First-principles data

Calculations on beta-germanium(II) telluride with MACE-MPA-0 (machine-learned potential) yield a unit cell volume of 216.9 Å³, a number of formula units Z of 4 and a volume per atom of 27.12 Å³.
Calculations on Ta(CN2)N [Pmn21] with r2SCAN+rVV10 yield a unit cell volume of 117.7 Å³, a number of formula units Z of 2 and a volume per atom of 11.77 Å³.
With r2SCAN+rVV10, we obtain for Li3Pb5Pd8 [No. 221] a unit cell volume (16 atoms) of 279.7 Å³ and a volume per atom of 17.48 Å³.
With mBEEF, we obtain for Cs2CdSbH [P21/m] a unit cell volume (10 atoms) of 405.7 Å³ and a volume per atom of 40.57 Å³.
With r²SCAN, we obtain for Ag21Cd3Si7BO32 [R3] a unit-cell volume (hexagonal axes, Z = 3) of 2494 Å³.
Calculations on Bi2TaNbO8 [Pm] with PBEsol yield a unit-cell volume of 167.0 Å³ and a number of atoms in the cell of 12.
With r²SCAN, we obtain for N6PSi2Ta [No. 2] a unit cell volume (20 atoms) of 186.6 Å³.
With rev-vdW-DF2, we obtain for Bi4Sb2Te9 [No. 8] a cell volume V (30 atoms) of 1023 Å³ and a volume per atom of 34.10 Å³.
With HSE06, we obtain for Cd7HgS6Se2 [No. 156] a volume of the unit cell of 423.5 Å³ and a number of atoms in the cell of 16.
With r²SCAN, we obtain for N4P3Sb [No. 8] a cell volume V of 246.3 Å³ and a number of atoms in the cell of 16.
With LDA, we obtain for AlV [No. 187] a cell volume of 27.30 Å³ and a number of formula units Z of 1.
Calculations on Bi2O6Sr [No. 162] with MACE-MPA-0 (machine-learned potential) yield a volume of the conventional unit cell of 151.5 Å³, a number of atoms in the cell of 9 and a volume per atom of 16.83 Å³.
Calculations on BiHf2IrPt2SbScSn [No. 44] with r²SCAN yield a unit cell volume (18 atoms) of 389.5 Å³.
With r²SCAN, we obtain for CaSc2Si2 [No. 14] a unit cell volume (60 atoms) of 1305 Å³.
Calculations on CsNdHf2O6 [P4/mmm] with r²SCAN yield a unit cell volume of 179.0 Å³, a number of atoms in the cell of 10 and a volume per atom of 17.90 Å³.
With r²SCAN, we obtain for CoFeRhZn [No. 216] a unit cell volume (Z = 4) of 199.0 Å³ and a volume per atom of 12.44 Å³.
With r²SCAN, we obtain for P2PtSi3 [No. 1] a unit cell volume (12 atoms) of 205.8 Å³.
Calculations on aluminium orthophosphate [No. 121] with rev-vdW-DF2 yield a cell volume V of 144.9 Å³, a number of atoms in the cell of 12 and a volume per atom of 12.07 Å³.
Calculations on CdMgO6Zn4 [No. 8] with SevenNet-0 (machine-learned potential) yield a volume of the unit cell (Z = 2) of 313.4 Å³.
With r²SCAN, we obtain for NbO24W7 [No. 1] a unit cell volume (32 atoms) of 446.4 Å³.
Calculations on AsBGaSb [No. 160] with revPBE yield a unit cell volume (hexagonal axes, 12 atoms) of 255.2 Å³.
With r²SCAN, we obtain for Mg45ScY12 [No. 166] a cell volume (hexagonal axes) of 4331 Å³ and a number of formula units Z of 3.
With r2SCAN+rVV10, we obtain for Rb2PtBr5 [P4/mmm] a unit cell volume of 274.7 Å³, a number of atoms in the cell of 8 and a volume per atom of 34.34 Å³.
Calculations on ZrNb2Pt [Ama2] with r2SCAN-L yield a cell volume V of 292.8 Å³ and a number of atoms in the cell of 16.
Calculations on Ba3BiCsPb [No. 26] with r2SCAN+rVV10 yield a volume of the unit cell (Z = 2) of 552.7 Å³.
With SevenNet-0 (machine-learned potential), we obtain for BaO3Ta [No. 221] a unit cell volume (Z = 1) of 70.89 Å³.
With r²SCAN, we obtain for thallium(III) oxide fluoride [No. 70] a conventional cell volume of 648.5 Å³ and a number of formula units Z of 16.
Calculations on NiAs-type chromium monoantimonide with PET-OMat-S (machine-learned potential) yield a cell volume V of 82.07 Å³ and a number of formula units Z of 2.
Calculations on CoNiPd [No. 107] with MACE-MPA-0 (machine-learned potential) yield a unit cell volume (6 atoms) of 75.48 Å³.
With r2SCAN+U, we obtain for Ba2O4V [No. 139] a unit cell volume of 212.7 Å³ and a number of atoms in the cell of 14.
With r2SCAN+rVV10+SOC, we obtain for RhSr2Zn [No. 160] a cell volume (hexagonal axes, 12 atoms) of 382.2 Å³.
With r2SCAN+rVV10, we obtain for NaLiIn2Po4 [I-4] a unit cell volume of 613.4 Å³ and a number of formula units Z of 2.